Crystal & Symmetry & Case & Method & Remark & Result \\
\hline
TaIr2Ga & I4/mmm & (100) surface, 8.0 Å film & PET-MAD-S 1.6 (machine-learned potential) & - & surface formation energy 2.7 J/m^2 \\
Ga$_{0.6}$Al$_{0.4}$O$_{1.5}$ on top of 4H-SiC & - & - & dielectric-dependent PBE0 & a learned potential made the glass & calculated insulator band gap 5.384 eV \\
CaMn2O4 & Pbcm & (100) surface, ending in Ca over O and Mn2O3, from the bulk band edges & HSE06 & - & valence band maximum below the vacuum level 4.1 eV \\
SnCdZn$_{5}$O$_{8}$ & Immm & - & ωB97X & - & calculated smallest valence-to-conduction band gap at the same k-point 6.960 eV; median energy of optical excitations 15.25 eV \\
HfNbCAs & P-6m2 & - & r²SCAN & - & occupied As 4s band center relative to the Fermi level -11.52 eV; 4p orbital population per As atom (occupied states) 3.6; occupied As 4p band center relative to the Fermi level -3.53 eV \\
Ba$_{2}$MnO$_{6}$H$_{6}$ & P2$_{1}$/c & - & r2SCAN+U & - & largest local spin moment inside an integration sphere 4.22 Bohr magnetons; average spin splitting in the highest 1 eV of occupied states 0.006 eV; average spin splitting within 1 eV above the conduction band minimum 0.024 eV; energy of the lowest competing magnetic order relative to the lowest altermagnetic order 0.3 meV per magnetic atom \\
CuCeNaCl$_{6}$ & C2/c & - & r2SCAN+rVV10 & - & Cu–Cl nearest-neighbor distance 2.38 Å; Ce–Cl nearest-neighbor distance 2.65 Å; Na–Cl nearest-neighbor distance 2.72 Å \\
In$_{2}$Ag$_{8}$Sc & C2/m & - & r²SCAN & - & volume 18 Å³/atom \\
PtNb$_{5}$ & Cmmm & - & r²SCAN & - & formation energy -0.2 eV per atom \\
CuIrCoGe & F-43m & - & r²SCAN & - & magnetic moment per atom 0.0 μ_B/atom \\
CuLa$_{2}$Sb$_{4}$ & P-4m2 & - & PBEsol+SOC & - & Eliashberg coupling constant λ 0.34; Σλ_ν/λ for the three lowest phonon branches (ν = 1–3) 18 %; critical temperature for superconductivity 0.00 K; anisotropic superconducting transition temperature 0.11 K; phonon-enhanced Sommerfeld coefficient 9.0 mJ/(K² mol of formula units); Fermi-level density of states g(E$_{F}$) summed over spin 0.41 per eV per atom \\
RbNa2H3 & Immm & - & LDA & - & lowest zone-center optical phonon frequency (negative if imaginary) 80.12 cm-1 \\
SnCa$_{6}$S$_{8}$ & Fm-3m & - & MS-B86bl & - & effective mass of electrons 0.41 m0 \\
NaAsF$_{6}$ & R-3 & - & r2SCAN+rVV10 & - & formation energy -2.6 eV per atom \\
Y$_{8}$Ge$_{3}$Te$_{3}$Se & R-3m & - & r2SCAN+rVV10 & - & stiffness coefficient c$_{11}$ 122 GPa; stiffness coefficient c$_{12}$ 32.6 GPa; stiffness coefficient c$_{13}$ 43.7 GPa; stiffness coefficient c$_{33}$ 97.9 GPa; stiffness coefficient c$_{44}$ 54.2 GPa; stiffness coefficient c$_{14}$ -18.5 GPa \\
melt-quenched amorphous Al-Si-Hf-O (cation ratio Al:Si:Hf = 46:38:16) & - & - & r2SCAN+rVV10 & a learned potential made the glass; this method failed its lab check; its conductivities tend to be low & AF thermal conductivity at 600 K 1.08 W m-1 K-1 \\
CuCeGe & P6$_{3}$/mmc & neutral Vac$_\text{Ce}$ center, 24-atom supercell, referenced to the pure elements & SevenNet-0 (machine-learned potential) & - & defect formation enthalpy ΔH$_{f}$ 2.7 eV \\
GaInZnO$_{4}$ & R3m & Ag$_\text{In}$ center & HSE06 & - & double donor level (+/2+) above E$_{v}$ 0.24 eV; double donor level (+/2+) below E$_{c}$ 2.79 eV; donor level (0/+) above E$_{v}$ 0.74 eV; donor level (0/+) below E$_{c}$ 2.29 eV; acceptor level (−/0) above E$_{v}$ 1.80 eV; acceptor level (−/0) below E$_{c}$ 1.23 eV \\
Ta$_{4}$InS$_{8}$ & P6$_{3}$/mmc & - & r²SCAN & - & volume 24 Å³/atom \\
TiN(111)/Si(111) interface with Al substituted for Si & - & 1.95×10¹⁴ atoms/cm² & r²SCAN & a lone dopant may differ; an idealized interface; this method failed its lab check & electron Schottky barrier height 0.24 eV; p-type Schottky barrier height 0.54 eV \\
Rh$_{3}$U$_{2}$Si$_{5}$ & Ibam & - & r²SCAN & - & average Bader charge of U 1.59 e; average Bader charge of Rh -1.22 e; average Bader charge of Si 0.10 e \\
Mg$_{3}$Si$_{2}$ & C2/c & - & r²SCAN & - & average Bader charge of Mg 1.55 e; average Bader charge of Si -2.33 e \\
Ag$_{2}$GeTeO$_{6}$ & P-31c & at 300 kelvin & r²SCAN & - & lattice thermal conductivity κ$_{L}$ in the a direction 2.7 W m-1 K-1; κ$_{L}$ along b 2.7 W m-1 K-1; lattice thermal conductivity along the c axis 1.0 W m-1 K-1 \\
hexagonal close-packed Zr & - & (10-11) face, top layer Zr, then Zr & r²SCAN & - & outward relaxation of surface Zr atoms relative to the slab center -0.11 Å \\
TaNb2Au2 & I4/mmm & - & r²SCAN & - & tantalum electric field gradient (V$_{zz}$) 14.4 ×10²¹ V/m²; electric field gradient asymmetry η at the tantalum nucleus 0.00; magnitude of C$_{Q}$(Ta) 1102 MHz; position of the highest-frequency peak in the tantalum NQR spectrum 236 MHz; niobium electric field gradient (V$_{zz}$) 2.19 ×10²¹ V/m²; electric field gradient asymmetry η at the niobium nucleus 0.00 \\
Sc$_{3}$GeS$_{2}$ & Immm & - & PBEsol & - & magnetic moment per atom 0.0 μ_B/atom \\
AuIrBa$_{2}$ & P2$_{1}$/m & - & r²SCAN & - & incompressibility 38 GPa \\
Y4Ni3Cu & Pmm2 & - & r²SCAN & - & unscreened free-electron (Drude) plasma energy 3.95 eV; smallest eigenvalue of the unscreened plasma frequency tensor 2.54 eV; lowest bulk plasmon energy 12.53 eV; −ε′/ε″ (633 nm) 0.23; absorptance averaged over the solar spectrum in the opaque limit 39 %; luminous transmittance of a 10 nm thick film 27 % \\
Pt$_{3}$Ru & Pmmm & - & PBEsol+DMFT & - & largest persistent d-electron local moment in the paramagnet 0.332 Bohr magnetons; maximum instantaneous local moment of a d shell 1.637 Bohr magnetons; m*/m$_{band}$ 1.134 \\
MgLa2ZrO6 & R-3 & +0.5% biaxial strain in the (0001) plane & GAM & doubtful & effective mass of electrons 8.36 m0 \\
AuNb$_{2}$Zr$_{2}$ & I4/mmm & - & r²SCAN & - & interband contribution to ε$_{2}$ at 3 eV 15; interband contribution to ε$_{2}$ at 5 eV 14 \\
Sn4GeSe5 & I4 & - & HSE06 & - & calculated smallest direct gap 0.54 eV; bandgap calculated with spin–orbit coupling (SOC) 0.35 eV; calculated direct gap E$_{g}$,dir with spin-orbit coupling included 0.35 eV \\